Simulation summary

[r2SCAN+rVV10] Ca₂LaYSe₄ (P2/m): hyperbolic spectral bandwidth Δ(ħω) = 0.00 eV, average interband contribution to Im(ε) in the 800–2500 nm range = 3.1
[DFT-r2SCAN] LaPtAl (Pbcm): hyperbolic spectral bandwidth Δ(ħω) = 0.00 eV, average interband contribution to Im(ε) in the 800–2500 nm range = 38
[DFT-r2SCAN] YCo4Si (P-6m2): hyperbolic spectral bandwidth Δ(ħω) = 0.00 eV, average interband contribution to Im(ε) in the 800–2500 nm range = 43
[r2SCAN+rVV10] Ca₂Ge₂Sb (P4/mbm): hyperbolic spectral bandwidth Δ(ħω) = 0.00 eV, average interband contribution to Im(ε) in the 800–2500 nm range = 25
[DFT-r2SCAN] SrY₃Ag₄ (P4/mmm): hyperbolic spectral bandwidth Δ(ħω) = 0.00 eV, average interband contribution to Im(ε) in the 800–2500 nm range = 24
[DFT-r2SCAN] CaIrCuGe2 (I-4m2): hyperbolic spectral bandwidth Δ(ħω) = 0.00 eV, average interband contribution to Im(ε) in the 800–2500 nm range = 31
[DFT-r2SCAN] Zr₆AgAu (I4/mmm): hyperbolic spectral bandwidth Δ(ħω) = 0.00 eV, average interband contribution to Im(ε) in the 800–2500 nm range = 48
[DFT-r2SCAN] LaNi₃Sn₂ (P-62m): hyperbolic spectral bandwidth Δ(ħω) = 0.00 eV, average interband contribution to Im(ε) in the 800–2500 nm range = 39
[DFT-r2SCAN] LaTcNiSi₂ (I-4m2): hyperbolic spectral bandwidth Δ(ħω) = 0.00 eV, average interband contribution to Im(ε) in the 800–2500 nm range = 24
[DFT-r2SCAN] SrAgZn₂Sn (Imm2): hyperbolic spectral bandwidth Δ(ħω) = 0.00 eV, average interband contribution to Im(ε) in the 800–2500 nm range = 21
[DFT-r2SCAN] Pr₃Ni₄Ge₄ (Immm): hyperbolic spectral bandwidth Δ(ħω) = 0.00 eV, average interband contribution to Im(ε) in the 800–2500 nm range = 32
[DFT-r2SCAN] YScCuAg (P4mm): hyperbolic spectral bandwidth Δ(ħω) = 0.00 eV, average interband contribution to Im(ε) in the 800–2500 nm range = 35
[DFT-r2SCAN] Y₃MgCu₂AgIn₂ (Amm2): hyperbolic spectral bandwidth Δ(ħω) = 0.00 eV, average interband contribution to Im(ε) in the 800–2500 nm range = 31
[DFT-r2SCAN] LaAuIn₃ (I4mm): hyperbolic spectral bandwidth Δ(ħω) = 0.00 eV, average interband contribution to Im(ε) in the 800–2500 nm range = 40
[DFT-r2SCAN] LiAgF₅ (I-4): hyperbolic spectral bandwidth Δ(ħω) = 3.16 eV, average interband contribution to Im(ε) in the 800–2500 nm range = 0.05
[DFT-r2SCAN] Ti₅GaAl₂ (I4/mmm): hyperbolic spectral bandwidth Δ(ħω) = 0.00 eV, average interband contribution to Im(ε) in the 800–2500 nm range = 44